First-principles data

Task: estimate the OFR2 result for tetragonal HfAgSi2 (No. 129).
Answer: conventional cell volume 131.0 Å³ and number of atoms in the cell 8